First-principles data

## monoclinic RbPI6 (C2/m)
HSE12 results
density of states within about 0.2 eV of the Fermi energy: 0.189 states/eV per atom

## Nb2V3Al (R-3m), +1.2% biaxial strain in the (11-20) plane
DFT-PBEsol results
density of states within about 0.2 eV of the Fermi energy: 1.014 states/eV per atom
E(ε) − E(0): 3.454 meV/atom
average in-plane stress (tensile positive): 3.003 GPa

## rhombohedral MoAl3C4 (R-3m)
BEEF-vdW results
density of states within about 0.2 eV of the Fermi energy: 0.410 states/eV per atom

## tetragonal Sn2GaIn (P4/mmm)
DFT-HSE06 results
density of states within about 0.2 eV of the Fermi energy: 0.409 states/eV per atom
avg. Fermi velocity vF: 12.81 10⁵ m/s

## L12 Pd3V
DFT-r2SCAN results
remark: doubtful: the cells may be in different spin or electronic states, so their differences needn't come from the stated change
density of states within about 0.2 eV of the Fermi energy: 1.208 states/eV per atom
avg. Fermi velocity vF: 2.336 10⁵ m/s
spin polarisation near the Fermi level: 79.69 %
maximum local spin moment: 1.689 Bohr magnetons

## Zr2IrRu3 (R-3m)
DFT-HSE06 results
remark: doubtful: the average over energy may be far from the value at the Fermi level itself, and can even change the other way
density of states within about 0.2 eV of the Fermi energy: 0.591 states/eV per atom

## (10-11) rhombohedral Co2Sb3 surface (R-3c), 10.5 Å film
HISS results
density of states within about 0.2 eV of the Fermi energy: 0.439 states/eV per atom

## trigonal SiSn (P3m1)
HISS results
density of states within about 0.2 eV of the Fermi energy: 0.111 states/eV per atom

## monoclinic Ba4SiGe3 (Cm)
DFT-PBEsol results
density of states within about 0.2 eV of the Fermi energy: 0.354 states/eV per atom
isotropic shear modulus μ (Hill approximation): 18.96 GPa
Hill Young's modulus EH: 47.90 GPa
ν_VRH: 0.263
vL (polycrystal): 3.338 km s⁻¹
transverse sound velocity vt of the polycrystalline aggregate: 1.892 km s⁻¹

## rhombohedral Ni3IrV4 (R-3m), at 3 GPa
DFT-PBEsol results
density of states within about 0.2 eV of the Fermi energy: 1.172 states/eV per atom
spin polarisation near the Fermi level: -17.05 %
maximum local spin moment: 0.407 Bohr magnetons

## (010) orthorhombic Zn2NiPd3 surface (Cmmm), 19.0 Å film
DFT-r2SCAN results
density of states within about 0.2 eV of the Fermi energy: 0.445 states/eV per atom
maximum local spin moment: 1.018 Bohr magnetons

## orthorhombic Sn3Si6C (Imm2), +1% biaxial strain in the (001) plane, other dimensions held
DFT-PBEsol results
remark: doubtful: the k-mesh, or the interpolation on it, may be too coarse
density of states within about 0.2 eV of the Fermi energy: 0.133 states/eV per atom

## CdO (Pm-3m), at 3 GPa
r2SCAN-L results
density of states within about 0.2 eV of the Fermi energy: 0.327 states/eV per atom
avg. Fermi velocity vF: 1.420 10⁵ m/s

## PtNi3Al4 (I4/mmm), (100) surface, 8.2 Å film
DFT-PBEsol results
density of states within about 0.2 eV of the Fermi energy: 0.454 states/eV per atom

## tetragonal CoMoSi (P4/nmm)
DFT-r2SCAN results
density of states within about 0.2 eV of the Fermi energy: 0.515 states/eV per atom
isotropic shear modulus μ (Hill approximation): 133.8 GPa
Hill Young's modulus EH: 341.8 GPa
total energy with respect to the Pnma structure: 67.76 meV/atom
ν_VRH: 0.277
vL (polycrystal): 7.324 km s⁻¹

## tetragonal Pd6InTe (P4/mmm)
optB86b-vdW results
density of states within about 0.2 eV of the Fermi energy: 0.535 states/eV per atom